crystal & symmetry & method & ε′(633 nm) & imaginary permittivity ε″ at 633 nm \\
\hline
La2PdSi3 & P6/mmm & DFT (r2SCAN) & 4.9 & 19 \\
GaIrLa2Rh & P4/nmm & DFT (r2SCAN) & 0.72 & 24 \\
As3La8SbTe4 & R-3m & r²SCAN+rVV10 & 7.9 & 2.4 \\
AuHgTe2Tl & P2/c & r²SCAN+rVV10 & 9.0 & 13 \\
Ca2Rh2Sn & P4/mbm & DFT (r2SCAN) & 4.0 & 15 \\
Ca2Cu5Si3 & Ibam & DFT (r2SCAN) & -11 & 12 \\
Sr2Ag4BiSb3 & P-4m2 & r²SCAN+rVV10 & 12 & 10 \\
La2Rh2Ag & P4/mbm & DFT (r2SCAN) & -0.57 & 25 \\
AuSb5Ti10 & I422 & DFT (r2SCAN) & -0.54 & 14 \\
Bi2Sc6V & P-62m & DFT (r2SCAN) & 3.2 & 18 \\
AuCu6Ni & P4/mmm & DFT (r2SCAN) & -13 & 15 \\
La3Ni2Zn4 & C2/m & DFT (r2SCAN) & -7.6 & 15 \\
Sr2AgAu3As4 & P-4m2 & DFT (r2SCAN) & 2.4 & 11 \\
BaBiPd2 & Pmmn & r²SCAN+rVV10 & 4.1 & 12 \\
BaMo6Se8 & R-3 & DFT (r2SCAN) & 14 & 4.7 \\
AlCo2La & P63/mmc & DFT (r2SCAN) & -6.7 & 17 \\
RuSi2TiY & I-4m2 & DFT (r2SCAN) & 5.4 & 23 \\
NTi6 & P-31m & DFT (r2SCAN) & 3.6 & 25 \\
Al5Pt3Sr & Cmcm & DFT (r2SCAN) & -11 & 12 \\
MgCuIn4 & I4/mcm & DFT (r2SCAN) & -34 & 30 \\
La2PdPt4Sb3 & P-4m2 & DFT (r2SCAN) & 4.0 & 17 \\
PdSb4 & P21/c & r²SCAN+rVV10 & 1.4 & 25 \\
Ca3Ge2PdSn3 & P-62m & DFT (r2SCAN) & -2.6 & 22 \\
As2PtSc6Se3 & C2/m & DFT (r2SCAN) & 4.4 & 6.6 \\